First-principles data

At the r2SCAN+rVV10 level, FeAl3Si2(100) [Pbcn] deposited on TiS2(0001) [P-3m1] (remark: this method failed a lab check: work of separation) shows a work of separation of 0.94 J/m².
According to r2SCAN+rVV10, CdSe(110) [F-43m] deposited on HoNiSb(110) [F-43m] has a work of separation of 1.78 J/m², a shortest distance across of 2.48 Å and an interface dipole of 0.92 eV.
At the r2SCAN+rVV10 level, AgInSe2(101) [I-42d] deposited on BiI3(01-12) [R-3] shows a work of separation of 0.31 J/m² and a shortest distance across of 2.71 Å.
According to r2SCAN+rVV10, R-3m RbLaO2(10-14) on I-42d CuBSe2(101) has a work of separation of 0.737 J/m², a shortest distance across of 1.87 Å and an interface dipole of -2.04 eV.
According to r2SCAN+rVV10, Nb3B4(101) [Immm] deposited on NbGe2(10-10) [P6222] has a work of separation of 3.67 J/m², a shortest distance across of 2.21 Å and a contact potential of 0.233 eV.
At the r2SCAN+rVV10 level, TiAl(001) [P4/mmm] deposited on In2O3(110) [Ia-3] (remark: this method failed a lab check: work of separation) shows a work of separation of 4.63 J/m².
According to r2SCAN+rVV10, Fm-3m Al(111) on Fd-3m NdPt2(111) has a work of separation of 3.31 J/m², a shortest distance across of 2.48 Å and a contact potential of 0.0602 eV.
According to r2SCAN+rVV10, CdTe(110) [F-43m] deposited on AgGaSe2(101) [I-42d] has a work of separation of 0.51 J/m², a shortest distance across of 2.78 Å and an interface dipole of -0.04 eV.
At the r2SCAN+rVV10 level, In(101) on BeAl2O4(100) (olivine structure) (remark: this method failed a lab check: a work of adhesion's change between two substrates) shows a work of separation of 1.20 J/m², a work of adhesion (at most twice the metal's surface energy) of 1.03 J/m² and a contact angle of 0 degrees.
At the r2SCAN+rVV10 level, Ni(111) on YF3(111) (remark: this method failed a lab check: a work of adhesion's change between two substrates) shows a work of separation of 0.71 J/m², a work of adhesion (at most twice the metal's surface energy) of 0.71 J/m² and a contact angle of 136 degrees.
According to r2SCAN+rVV10, BaCu2O2(100) [I41/amd] deposited on Sb2Te3(0001) [R-3m] has a work of separation of 0.53 J/m², a shortest distance across of 2.52 Å and an interface dipole of -0.79 eV.
At the r2SCAN+rVV10 level, Mg2Si(110) [Fm-3m] deposited on ZnTe(110) [F-43m] shows a work of separation of 1.31 J/m², a shortest distance across of 2.42 Å and an interface dipole of -0.435 eV.
At the r2SCAN+rVV10 level, LuIr2(111) [Fd-3m] deposited on Au(111) [Fm-3m] shows a work of separation of 3.29 J/m², a shortest distance across of 2.76 Å and a contact potential of -1.43 eV.
According to r2SCAN+rVV10, HfO2(001) [P42/nmc] deposited on LiOH(001) [P4/nmm] has a work of separation of 0.66 J/m², a shortest distance across of 1.62 Å and an interface dipole of 3.71 eV.
At the r2SCAN+rVV10 level, SiC(111)B [F-43m] deposited on AlGaN2(010) [Pmc21] [wurtzite (10-10)] shows a work of separation of 3.23 J/m² and a shortest distance across of 1.62 Å.
According to r2SCAN+rVV10, MgSiAs2(001) [I-42d] deposited on CrN(100) [Fm-3m] has a work of separation of 1.28 J/m², a shortest distance across of 1.99 Å and an interface dipole of 1.46 eV.